According to r²SCAN + SOC, holes in Ca2AgTaO6 [P21/m, no. 11] (remark: The undoped crystal's own electrons and holes change the coefficient by 10 μV/K or more up to 10¹⁸ per cm³ at 600 K and up to 10¹⁹ at 900 K, and the second set's often at heavier doping and lower temperature too. Those values, of which some even have their sign reversed, hang on the gap, and on giving electrons and holes the same relaxation time. r2SCAN usually makes a gap too narrow. HSE06 gives these bands a gap of 1.67 eV) has a largest ratio of power factor to scattering time at 300 K of 30 ×10¹⁰ W/(m K² s), a largest ratio of power factor to scattering time at 600 K of 41 ×10¹⁰ W/(m K² s) and a largest ratio of power factor to scattering time at 900 K of 41 ×10¹⁰ W/(m K² s).

According to SevenNet-l3i5 (machine-learned potential), CuCo5 [C2/m, no. 12] (remark: without LO-TO splitting) has a highest optical phonon frequency at Γ of 263 1/cm.

At the r²SCAN + SOC level, CaNi5 [Imma] shows a calcium orbital moment m_orb for S ∥ a of -0.002 μB and a Ca orbital moment for magnetization along the c axis of -0.001 μB.

At the r2SCAN meta-GGA level, LaZn2PN4 [I-42m, no. 121] (remark: without LO-TO splitting) shows a highest optical phonon frequency at Γ of 865 1/cm.

According to GGA-PBEsol, Si substituting for Ga in FeCo2Ga [Fm-3m] (1 in 8) has an electronic DOS in a window of about ±0.4 eV centered on the Fermi energy of 0.540 states/eV per atom, a near-E_F spin polarization of -22.03 %, a total spin moment m_s of the cell of 40.65 μB and a largest local magnetic moment (spin contribution) of 2.791 μB.

According to r2SCAN meta-GGA, PdSb2O4 [P4/ncc, no. 130] has a lightness in the CIE L*a*b* color space of 53, a CIE a* of 0.00, a b* coordinate in CIELAB colour space of 1 and a CIELAB chroma of 1.

At the r²SCAN+rVV10 level, LaAgGeTe3 [P21/m, no. 11] shows a bulk modulus B_0 of 40 GPa.

At the a model fitted to full electron-phonon transport (PBEsol, on bands fitted to HSE06's, with spin-orbit coupling) level, Ag2S3 [Fdd2] shows a maximum n-type power factor of 5.7 μW/(cm K²).